According to HSE, Co3Zn2B2 (Cmmm) (in the unit cell of Co3Al2B2) (remark: doubtful: the cell isn't fully relaxed) has a magnetization M of 0.54 μB/atom. According to r²SCAN, Cu3SbTe4 (I-42m) has a magnetization M of 0.00 μB/atom. According to r2SCAN+D3, thulium orthoferrite (Pnma) (remark: in its own antiferromagnetic order; 4f moments left out) has a magnetization M of 0.00 μB/atom. According to r2SCAN+U, BaMnMoO6 (P312) has a magnetization M of 0.33 μB/atom. According to MS-B86bl, Ni2GeO4 (Fd-3m) (at 4 GPa) has a magnetization M of 0.57 μB/atom. At the r²SCAN level, copper pyroarsenate (C2/m) shows a magnetization M of 0.00 μB/atom. According to r2SCAN+rVV10, hexagonal Y2O2S (P-3m1) has a magnetization M of 0.00 μB/atom. According to HSE, LuVPO (Pmma) (+2% (100) biaxial strain) has a magnetization M of 0.00 μB/atom. At the r2SCAN+rVV10 level, BiInWSe5 (P1) shows a magnetization M of 0.00 μB/atom. According to r2SCAN+rVV10, manganese bismuth telluride (R-3m) has a magnetization M of 0.00 μB/atom. According to r²SCAN, AgNiAuO4 (P2/m) has a magnetization M of 0.00 μB/atom. At the r²SCAN level, Zr3Co3Zn2Hg (Amm2) shows a magnetization M of 0.23 μB/atom. According to MS1, CrMo2WPt4Pd4 (Pmm2) has a magnetization M of 0.20 μB/atom. According to r²SCAN, FeRuRhGe (F-43m) has a magnetization M of 1.16 μB/atom. According to r²SCAN, Eu2(CN2)Cl2 (C2/m) has a magnetization M of 2.00 μB/atom. Experiment gives BiFeO3 (perovskite) a saturation moment per atom of 0.01 μB (in a saturating field, 5 K, weak ferromagnetism of canted antiferromagnet, epitaxial film, SQUID magnetometry). At the optB88-vdW level, T-phase bismuth ferrite ([100] axis strained uniaxially by -1.5%) shows a magnetization M of 0.00 μB/atom. At the r2SCAN+U level, LiGe2MoO6 (C2/c) shows a magnetization M of 0.00 μB/atom. At the r²SCAN level, GdPt2Sn (P6_3/mmc) shows a magnetization M of 1.80 μB/atom. At the HSE level, PbZr2O2 (I4/mmm) shows a magnetization M of 0.00 μB/atom. At the r2SCAN+U level, CuMn2O6 (P-31m) shows a magnetization M of 0.33 μB/atom. At the r²SCAN level, Nb2B2As (Pmmn) shows a magnetization M of 0.00 μB/atom. At the r²SCAN level, CaZnOSe (P6_3mc) shows a magnetization M of 0.00 μB/atom. According to r2SCAN+U, Ba3Fe2AlO9 (P-3m1) has a magnetization M of 0.59 μB/atom. At the r²SCAN level, K2Cu3RuF12 (C2) shows a magnetization M of 0.00 μB/atom.